Ga3N2P [R32, rhombohedral], keeping the Ga3N2As lattice | HSE06 | computed electronic band gap 2.87 eV
BaGa2Sb2 [R-3m, rhombohedral] | r²SCAN+rVV10 | computed electronic band gap 0.00 eV [lab value: BaGa2Sb2 (orthorhombic, Pnma): band gap = 0.35 eV (approximate)]
Hf3Zr3PdSb2 [P-62m, hexagonal], under biaxial strain of +4.5% in the (0001) plane, other dimensions fixed | r2SCAN | computed electronic band gap 0.00 eV
Ba5Pt2AlO11 [Pnma, orthorhombic] | r2SCAN | computed electronic band gap 0.00 eV
Zr3S4Te2 [P3m1, trigonal], under biaxial strain of -3% in the (0001) plane, other dimensions fixed | LDA | computed electronic band gap 0.00 eV
Rb2AcNpSe4 [P2/m, monoclinic] | HSE06 | computed electronic band gap 1.97 eV
Zn6Ta3VO16 [Cm] | HSE06 | computed electronic band gap 5.04 eV
ZnRhF7 [Imma, orthorhombic] | r2SCAN | computed electronic band gap 0.59 eV
AgAm2Cl8 [C2/m, monoclinic] | HSE06 | computed electronic band gap 0.96 eV
LiBe2InTe4 [I-4, tetragonal] | HSE06 | computed electronic band gap 2.02 eV
As2P3Se9 [P21/c, monoclinic] | HSE06 | computed electronic band gap 2.23 eV
Ti5Au7 [C2/m, monoclinic] | TM | computed electronic band gap 0.00 eV
(11-20) TaMo5 surface [P-3m1, trigonal], film thickness 6.7 Å | r2SCAN | computed electronic band gap 0.00 eV
RbLiZnPo2 [I-4m2, tetragonal] | HSE06 | computed electronic band gap 1.42 eV
BaO2 [I41/amd] | HISS+SOC (remark: doubtful: the run may have ended in a false, metastable or unconverged electronic or spin state) | computed electronic band gap 0.27 eV
Hg2GeSe4 [I-4] | HSE06 | computed electronic band gap 1.24 eV [lab value: band gap = 1.17 eV (low-temperature tetragonal)]